SevenNet-0+D3(BJ) (machine-learned potential) predicts that monoclinic Ga3AlN4 [Cm] has a unit cell volume of 179.4 Å³ and a number of atoms in the cell of 16.
GGA-PBE gives orthorhombic KBiZr2O6 [Pmm2] a unit cell volume of 148.0 Å³ and a number of atoms in the cell of 10.
r²SCAN gives triclinic sodium orthoplumbate (Na4PbO4) [P-1] a unit cell volume of 278.1 Å³ and a number of atoms in the cell of 18.
GGA-PBE gives tetragonal hafnium(IV) fluoride (HfF4) [I4/mmm] a unit cell volume (Z = 2) of 144.9 Å³.
r2SCAN+rVV10 predicts that monoclinic AgBiSnSe3 [C2/m] has a unit cell volume (24 atoms) of 607.9 Å³ and a volume per atom of 25.33 Å³.
GGA-PBEsol gives V2Ag3Zn [P4/mmm] (remark: not the ground state; doubtful) a unit cell volume (6 atoms) of 89.35 Å³.
MACE-MPA-0 (machine-learned potential) predicts that tetragonal YInOS2 [P4/nmm] has a unit cell volume of 198.2 Å³ and a number of formula units Z of 2.
PET-MAD-S 1.6 (machine-learned potential) gives trigonal AgCuAl3 [P3m1] a unit cell volume (5 atoms) of 80.91 Å³ and a volume per atom of 16.18 Å³.
r²SCAN gives tetragonal InAlPSb [P-4m2] a unit cell volume (8 atoms) of 218.3 Å³ and a volume per atom of 27.29 Å³.
PBEsol+D3 gives tetragonal beryllium selenide (BeSe) [P4/nmm] a unit cell volume (4 atoms) of 70.44 Å³ and a volume per atom of 17.61 Å³.
HSE06+D3 predicts that YbCl2 [Pbca] has a unit cell volume (24 atoms) of 590.4 Å³ and a volume per atom of 24.60 Å³.
r²SCAN gives orthorhombic LuCoC2 [Amm2] a unit cell volume of 90.16 Å³ and a number of atoms in the cell of 8.
r²SCAN predicts that tetragonal Li5Cd4SnSb3 [P-42m] has a unit cell volume of 303.0 Å³ and a number of formula units Z of 1.
r²SCAN predicts that monoclinic sodium aluminum molybdate (NaAlMo2O8) [C2/c] has a unit cell volume (Z = 4) of 671.5 Å³.
r²SCAN gives monoclinic Sr2Ti3O8 [C2/m] a unit cell volume of 347.9 Å³ and a number of formula units Z of 2.
rVV10 predicts that hexagonal SnHgSe2 [P6_3mc] has a unit cell volume (8 atoms) of 247.1 Å³ and a volume per atom of 30.89 Å³.
GGA-PBE predicts that Ga3AsSb2 [P3m1] has a unit cell volume of 167.7 Å³ and a number of atoms in the cell of 6.
r2SCAN+rVV10 predicts that ScGaSb2 [P-6m2] has a unit cell volume of 104.5 Å³ and a number of formula units Z of 1.
r²SCAN gives tetragonal Al3PAs2 [I-4m2] a unit cell volume (Z = 2) of 264.4 Å³.
N12 predicts that rhombohedral Pd3Se2 [R32] has a unit cell volume (hexagonal axes) of 278.5 Å³ and a number of atoms in the cell of 15.
rVV10 predicts that rhombohedral Sc2GeSe4 [R-3m] has a unit cell volume (hexagonal axes, 21 atoms) of 554.1 Å³ and a volume per atom of 26.39 Å³.
HSE predicts that orthorhombic TaMoGe2Si2 [Amm2] has a unit cell volume (Z = 2) of 175.7 Å³ and a volume per atom of 14.64 Å³.
GGA-PBEsol predicts that L12 ScPd3 has a unit cell volume of 61.33 Å³, a number of atoms in the cell of 4 and a volume per atom of 15.33 Å³.
GGA-PBEsol gives MgZn4S4Se [Imm2] a unit cell volume of 409.2 Å³ and a number of atoms in the cell of 20.
LAK predicts that ScTaAl4 [F-43m] has a unit cell volume (Z = 4) of 402.9 Å³.
HISS gives HfNb3Ru2 [P4/mmm] a unit cell volume of 102.5 Å³ and a number of atoms in the cell of 6.
GGA-PBEsol predicts that cubic Tl4As3Bi [P-43m] has a unit cell volume of 261.5 Å³ and a number of atoms in the cell of 8.
GGA-PBEsol predicts that tetragonal TaNi2Cu [I4/mmm] has a unit cell volume (Z = 2) of 97.83 Å³.
r²SCAN predicts that cubic Cd3GeN [Pm-3m] has a unit cell volume (5 atoms) of 95.48 Å³ and a volume per atom of 19.10 Å³.
r²SCAN predicts that orthorhombic Ru3Ir [Pmmn] has a unit cell volume (Z = 2) of 109.8 Å³.
r²SCAN predicts that orthorhombic ZnAlGe5P3 [Imm2] has a unit cell volume (20 atoms) of 425.4 Å³.
SevenNet-l3i5 (machine-learned potential) gives rhombohedral Ta5Al2C3 [R-3m] a unit cell volume (hexagonal axes, 30 atoms) of 415.8 Å³.